r2SCAN+D3(BJ) gives Li2H6SO3 in Amm2 (remark: doubtful: the cell and its end members may not have kept one structure) an enthalpy of mixing ΔH_mix from the C2/m end members LiH3O2 and LiH3S2 of 9.101 meV/atom.